Crystal & Space group & Theory & Remark & Result \\
\hline
GdTeSe2O & P4/nmm & PBEsol & - & unit-cell volume 218.9 Å³; number of formula units Z 2 \\
Fe4Sb5O13 & P-1 & r²SCAN & not the ground state & unit-cell volume 641.5 Å³; number of formula units Z 2 \\
ordered In0.5Al1.5PBi & Amm2 & optB88-vdW & - & unit-cell volume 450.2 Å³; number of atoms in the cell 16; volume per atom 28.14 Å³ \\
MgGa2HfO6 & R3 & r²SCAN+D3(BJ) & - & unit-cell volume (hexagonal axes) 311.8 Å³; number of formula units Z 3; volume per atom 10.39 Å³ \\
marcasite iron ditelluride & Pnnm & PBEsol & - & unit-cell volume (6 atoms) 121.9 Å³ \\
Ti2InN & R-3m & r²SCAN & - & unit-cell volume (hexagonal axes) 173.2 Å³; number of formula units Z 3; volume per atom 14.43 Å³ \\
SnZnO2 & P21/m & PBEsol+D3(BJ) & - & unit-cell volume (8 atoms) 115.0 Å³; volume per atom 14.38 Å³ \\
B2 RuAl & Pm-3m & r²SCAN & - & unit-cell volume 26.51 Å³; number of atoms in the cell 2; volume per atom 13.26 Å³ \\
Hf2RuCu & Fm-3m & PET-OMAD-S (machine-learned potential) & - & unit-cell volume 265.4 Å³; number of formula units Z 4 \\
Cu2FeAlO5 & P-1 & r²SCAN+U & - & unit-cell volume 182.0 Å³; number of atoms in the cell 18; volume per atom 10.11 Å³ \\
KPd2(PO4)3 & R-3 & r²SCAN & - & unit-cell volume (hexagonal axes, Z = 6) 1309 Å³ \\
Co2Zn & I4/mmm & r²SCAN & - & unit-cell volume (Z = 2) 70.32 Å³ \\